First-principles data

| compound | space group | functional | result |
|---|---|---|---|
| tetragonal Co₂Ni | I4₁/amd | r2SCAN | unit cell volume (24 atoms) 255.7 Å³ |
| trigonal SrRu₂S₆ | P3̄1m | SOGGA11 | volume of the conventional unit cell (Z = 1) 167.1 Å³ |
| tetragonal digallium pentatelluride | I4/m | HSEsol | cell volume 427.8 Å³; number of atoms in the cell 14 |
| orthorhombic Hf₂Ru₂SiGe₃ | Amm2 | r²SCAN+rVV10 | conventional cell volume 254.1 Å³; number of formula units Z 2; volume per atom 15.88 Å³ |
| Cu3SSe2 | P3m1 | PBE | conventional cell volume (Z = 2) 230.7 Å³ |
| tetragonal LiAgGa₂Te₄ | I4̄ | PBE+D3 | cell volume V (16 atoms) 481.9 Å³ |
| tetragonal HfAu₈ | I4/mmm | MACE-MPA-0 (machine-learned potential) | conventional cell volume (18 atoms) 328.6 Å³ |
| cubic PrRhCd₂ | Fm3̄m | r²SCAN+rVV10 | cell volume 340.6 Å³; number of formula units Z 4 |
| orthorhombic Mg₄FeH₆ | Cmmm | r2SCAN | unit cell volume (22 atoms) 210.5 Å³ |
| trigonal TiMo₃S₂Se₆ | P3m1 | r²SCAN+rVV10 | cell volume 244.4 Å³; number of atoms in the cell 12 |
| orthorhombic Mo₃CoB₃ | Cmcm | r2SCAN | unit cell volume 285.0 Å³; number of formula units Z 4 |
| orthorhombic BaSm₂ZnO₅ | Pnma | HSE06+D3 | cell volume 508.7 Å³; number of formula units Z 4 |
| triclinic AgNiF₆ | P1̄ | r²SCAN+U+rVV10 | unit cell volume 93.52 Å³; number of formula units Z 1 |
| hexagonal BAlN₂ | P6̄m2 | r2SCAN | cell volume V (4 atoms) 38.76 Å³ |
| monoclinic PdAg₅Au₂ | Cm | r2SCAN | volume of the conventional unit cell 272.3 Å³; number of formula units Z 2 |
| Hf4NiSi | I422 | MACE-MPA-0 (machine-learned potential) | conventional cell volume (12 atoms) 220.3 Å³ |